First-principles data

Calculations on ScTi3S6 (space group P1) with DFT-PBE yield a ρ of 3.40 g/cm³, a decomposition energy ΔE_d (compound minus competing phases) of 26 meV/atom, a cohesive energy of 5.37 eV atom⁻¹ and an electronic DOS g(E_F) of 0.61 per eV per atom.
With DFT-HSE06, we obtain for Bi2NaPu (space group P4/mmm, tetragonal) a ρ of 9.65 g/cm³.
With DFT-r2SCAN, we obtain for PbSrY (space group I4/mmm, tetragonal) (no spin) a ρ of 6.06 g/cm³, a cohesive energy of 3.57 eV atom⁻¹ and an electronic DOS g(E_F) of 0.36 per eV per atom.
In experiments on Y2S3 (P21/m), the cohesive energy is 5.91 eV per atom (heats of formation). In experiments on Y2S3 (δ, P21/m), the density is 3.87 g/cm³. Calculations on diyttrium trisulfide (space group R-3c, rhombohedral) (no spin) with r2SCAN+rVV10 yield a ρ of 3.62 g/cm³ and a cohesive energy of 5.98 eV atom⁻¹.
Calculations on AgCd2ScTe4 (space group R3m, rhombohedral) with DFT-r2SCAN yield a ρ of 5.72 g/cm³, a decomposition energy ΔE_d (compound minus competing phases) of 48 meV/atom and a cohesive energy of 2.97 eV atom⁻¹.
Calculations on LiLu2O4Rb (space group R3m, rhombohedral) with DFT-r2SCAN yield a ρ of 7.32 g/cm³, a decomposition energy ΔE_d (compound minus competing phases) of 42 meV/atom and a cohesive energy of 5.82 eV atom⁻¹.
Calculations on B2F2O3Pb (space group P31m, trigonal) with r2SCAN+rVV10 yield a ρ of 6.40 g/cm³, a decomposition energy ΔE_d (compound minus competing phases) of -22 meV/atom and a cohesive energy of 5.89 eV atom⁻¹.
Calculations on B2CaO6Si (space group I4/m, tetragonal) with DFT-PBE yield a ρ of 3.16 g/cm³, a decomposition energy ΔE_d (compound minus competing phases) of 144 meV/atom and a cohesive energy of 6.37 eV atom⁻¹.
With DFT-PBE, we obtain for CrF5OV (space group P21, monoclinic) a ρ of 3.43 g/cm³, a decomposition energy ΔE_d (compound minus competing phases) of 9 meV/atom and a cohesive energy of 4.98 eV atom⁻¹.
With DFT-r2SCAN, we obtain for As2CeLi2Pt2 (space group R-3m, rhombohedral) a ρ of 9.19 g/cm³, a cohesive energy of 4.49 eV atom⁻¹ and an electronic DOS g(E_F) of 0.51 per eV per atom.
Calculations on calcium pernitride (space group I4/mmm, tetragonal) with DFT-r2SCAN yield a ρ of 2.98 g/cm³ and an electronic DOS g(E_F) of 0.42 per eV per atom.
Calculations on TaMoN2 (space group P63/mmc) with DFT-r2SCAN yield a ρ of 12.17 g/cm³, a cohesive energy of 6.69 eV atom⁻¹ and an electronic DOS g(E_F) of 0.25 per eV per atom.
Calculations on C6GaIn3N12 (space group R3, rhombohedral) with DFT-PBEsol yield a ρ of 3.684 g/cm³, a ⟨d_NN⟩ of 1.397 angstrom, a cell length a of 5.970 angstrom, a c of 28.66 angstrom, a Ga–neighbour distance averaged over the 6 closest atoms of 2.084 angstrom and an In–neighbour distance averaged over the 6 closest atoms of 2.230 angstrom.
With r2SCAN+rVV10, we obtain for Br2PdRb4 (space group P4/mmm, tetragonal) a ρ of 3.64 g/cm³, a cohesive energy of 2.42 eV atom⁻¹ and an electronic DOS g(E_F) of 0.163 per eV per atom.
With r2SCAN+U, we obtain for MnO4Ru (space group P21/c, monoclinic) a ρ of 6.12 g/cm³.
Calculations on ClF3Sn2 (space group Cmcm, orthorhombic) with r2SCAN+rVV10 yield a ρ of 4.58 g/cm³, a decomposition energy ΔE_d (compound minus competing phases) of 40 meV/atom and a cohesive energy of 3.94 eV atom⁻¹.
With r2SCAN+rVV10, we obtain for GaInS3 (space group Cmc21, orthorhombic) a ρ of 4.18 g/cm³, a decomposition energy ΔE_d (compound minus competing phases) of -9 meV/atom and a cohesive energy of 3.78 eV atom⁻¹.
With r2SCAN+rVV10, we obtain for AlCOSc (space group R-3m, rhombohedral) a ρ of 3.54 g/cm³, a decomposition energy ΔE_d (compound minus competing phases) of 170 meV/atom and a cohesive energy of 6.42 eV atom⁻¹.
With r2SCAN+D4, we obtain for F4H3NO2 (space group R3, rhombohedral) a ρ of 1.67 g/cm³ and a decomposition energy ΔE_d (compound minus competing phases) of 25 meV/atom.
Calculations on H3Na3SSe2 (space group P3m1, trigonal) with DFT-r2SCAN yield a ρ of 2.61 g/cm³, a decomposition energy ΔE_d (compound minus competing phases) of 4 meV/atom and a cohesive energy of 2.77 eV atom⁻¹.
With r2SCAN+rVV10, we obtain for AuCl5Cs2Nb2 (space group I4/mmm, tetragonal) a ρ of 5.18 g/cm³, a decomposition energy ΔE_d (compound minus competing phases) of 390 meV/atom, a cohesive energy of 3.84 eV atom⁻¹ and an electronic DOS g(E_F) of 0.31 per eV per atom.
With DFT-r2SCAN, we obtain for Y2Ni2O7 (space group Fd-3m) a ρ of 5.73 g/cm³, a decomposition energy ΔE_d (compound minus competing phases) of 16 meV/atom and a cohesive energy of 5.68 eV atom⁻¹.
With DFT-r2SCAN, we obtain for CaMnSi2 (space group Cmcm) a ρ of 3.41 g/cm³, a decomposition energy ΔE_d (compound minus competing phases) of 35 meV/atom, a cohesive energy of 4.10 eV atom⁻¹ and an electronic DOS g(E_F) of 0.44 per eV per atom.
Calculations on ClNbO4 (space group Cm, monoclinic) with r2SCAN+rVV10 yield a ρ of 3.57 g/cm³ and a cohesive energy of 4.78 eV atom⁻¹.
Calculations on AgBa2Ge (space group Pmmn, orthorhombic) with DFT-PBE yield a ρ of 5.34 g/cm³, a decomposition energy ΔE_d (compound minus competing phases) of 65 meV/atom, a cohesive energy of 2.90 eV atom⁻¹ and an electronic DOS g(E_F) of 0.87 per eV per atom.
With DFT-PBE, we obtain for HgNa4Tl3 (space group P-4m2, tetragonal) a ρ of 6.884 g/cm³, a ⟨d_NN⟩ of 3.266 angstrom, a cell length a of 5.342 angstrom, a c of 7.656 angstrom and a mean bond length between the Hg site and its 8 nearest neighbours of 3.260 angstrom.
With DFT-r2SCAN, we obtain for L10 PtZn (space group P4/mmm) a ρ of 15.29 g/cm³, a decomposition energy ΔE_d (compound minus competing phases) of -79 meV/atom, a cohesive energy of 4.21 eV atom⁻¹ and an electronic DOS g(E_F) of 0.21 per eV per atom.
When ZnSnAs2 (I-42d) is measured, the density is 5.53 g/cm³ (298 K, pycnometry). With DFT-PBE, we obtain for chalcopyrite zinc tin diarsenide (space group I-42d, tetragonal) a ρ of 5.28 g/cm³, a decomposition energy ΔE_d (compound minus competing phases) of -71 meV/atom, a cohesive energy of 2.74 eV atom⁻¹ and an electronic DOS g(E_F) of 0.00 per eV per atom.
Calculations on beta-hafnium chloronitride with r2SCAN+D4 yield a ρ of 7.34 g/cm³ and a decomposition energy ΔE_d (compound minus competing phases) of -158 meV/atom.
Calculations on MnHfTe3 (space group R-3) with r2SCAN+rVV10 yield a ρ of 7.14 g/cm³, a decomposition energy ΔE_d (compound minus competing phases) of 66 meV/atom and a cohesive energy of 4.28 eV atom⁻¹.
With DFT-PBE, we obtain for PdSc2Te (space group Fm-3m, cubic) a ρ of 6.47 g/cm³, a decomposition energy ΔE_d (compound minus competing phases) of 343 meV/atom, a cohesive energy of 4.28 eV atom⁻¹ and an electronic DOS g(E_F) of 0.97 per eV per atom.
Calculations on CsNiO2 (space group C2/c, monoclinic) with DFT-r2SCAN yield a ρ of 4.24 g/cm³ and a cohesive energy of 4.07 eV atom⁻¹.